DFT results

Ag2InS4Tl (space group #82) was studied in r²SCAN, where its unit-cell volume equals 402.1 Å³ and its number of atoms in the cell equals 16.
Within r2SCAN+rVV10, Cs3ICl2 (space group P4/mmm) is found to have a unit cell volume (6 atoms) of 228.6 Å³.
Within GGA-PBEsol, O4Zr3 (space group #69) is found to have a conventional cell volume of 339.9 Å³ and a number of formula units Z of 4.
BeBr2Cl2Cu2 (space group #42) was studied in GGA-PBEsol, where its conventional cell volume equals 590.8 Å³, its number of formula units Z equals 4 and its volume per atom equals 21.10 Å³.
Within r2SCAN+rVV10, PbRu2Sn3 (space group #42) is found to have a volume of the conventional unit cell of 477.0 Å³, a number of formula units Z of 4 and a volume per atom of 19.87 Å³.
MgB2S4 (space group I4/m) was studied in r2SCAN+D3(BJ)-ATM, where its unit cell volume equals 239.2 Å³ and its number of formula units Z equals 2.
B1 lithium chloride was studied in WC, where its cell volume (Z = 4) equals 131.2 Å³.
Sc6RuIr4 (space group Immm) was studied in r2SCAN+SOC, where its volume of the unit cell (22 atoms) equals 391.2 Å³.
Within r2SCAN+U, K4U3Si4O17 (space group C2/m) is found to have a cell volume V (Z = 2) of 957.0 Å³ and a volume per atom of 17.09 Å³.
O8ScTa2Y (space group #82) was studied in GGA-PBE, where its cell volume V equals 286.2 Å³ and its number of atoms in the cell equals 24.
Cl2F4Rb2W (space group #123) was studied in GGA-PBEsol, where its volume of the conventional unit cell (Z = 1) equals 182.8 Å³.
NaI (sodium iodide) (space group #225) was studied in SevenNet-0+D3(BJ) (machine-learned potential), where its volume of the conventional unit cell equals 253.3 Å³ and its number of atoms in the cell equals 8.